1. FeCoPdNi (Pmmm): PBE (remark: another spin order may be lower) net moment m per formula unit 5.51 μ_B
2. monoclinic Cu2Ga2Te3Se (C2): r²SCAN net moment m per formula unit 0.00 μ_B
3. MnO (P21/c): r2SCAN+U net moment m per formula unit 0.00 μ_B
4. rhombohedral Sn3GeTe4 (R3m): r2SCANh net moment m per formula unit 0.00 μ_B
5. HgNO3 (P21): r²SCAN net moment m per formula unit 0.00 μ_B
6. monoclinic Zn4PF5 (P2): r2SCAN+rVV10 net moment m per formula unit 0.00 μ_B
7. monoclinic NaSr2Fe2N3 (C2/c): PBEsol net moment m per formula unit 0.00 μ_B
8. tetragonal LiAgGa2Se4 (I-4): HSE06+D3 net moment m per formula unit 0.00 μ_B
9. orthorhombic Li3ScBi2 (Ibam): r2SCAN+rVV10 net moment m per formula unit 0.00 μ_B
10. orthorhombic Ga2MnWO8 (Cmmm): r²SCAN (remark: other calculations of this phase find no net moment) net moment m per formula unit 3.0 μ_B
11. trigonal KSrIr (P-3m1): r2SCAN+rVV10 (remark: the magnetic order is undecided) net moment m per formula unit 0.00 μ_B
12. tetragonal YCuSb2 (P4/nmm): r²SCAN net moment m per formula unit 0.00 μ_B
13. tetragonal ZrW4Al (P4/nmm): r²SCAN net moment m per formula unit 0.00 μ_B
14. SrAuI (R-3m): vdW-DF-cx net moment m per formula unit 0.00 μ_B
15. monoclinic LiCuSbO4 (P2/c): r²SCAN net moment m per formula unit 0.00 μ_B
16. orthorhombic V2AlZn5 (C222): v2-sregTM (remark: another spin order may be lower) net moment m per formula unit 4.96 μ_B